Calculated properties

hexagonal Sc₆CuSn₂ [P6̄2m, #189] was studied in r2SCAN, where its ΔE_f equals -0.5 eV per atom.

Within r2SCAN, monoclinic LaY₃Ru [Cm, #8] is found to have a ΔE_f of -0.2 eV per atom.

Within SCAN, Li8Al16Nb5V3N32 [P1] is found to have a ΔE_f of -1.3 eV per atom.

rhombohedral Tl₂BaTe₂ [R3̄m, #166] was studied in r2SCAN+rVV10, where its ΔE_f equals -1.0 eV per atom.

rhombohedral MgGeO₃ (magnesium metagermanate) [R3̄, #148] (R-3 order with 62% unlike pairs) was studied in HSE06, where its ΔE_f equals -2.1 eV per atom. Experimentally, MgGeO3 (phase not stated) has a formation enthalpy of -1208.3 kJ/mol, or -2.5046 eV/atom (298 K).

Ti15CrC13 [R3m] was studied in PBEsol, where its ΔE_f equals -0.8 eV per atom.

rhombohedral Sc₂SnP [R3̄m, #166] was studied in LAK (remark: doubtful: it includes the strain energy of another functional's geometry), where its ΔE_f equals -1.0 eV per atom.

AgC3O4N [Pbca] was studied in r2SCAN, where its ΔE_f equals -0.3 eV per atom.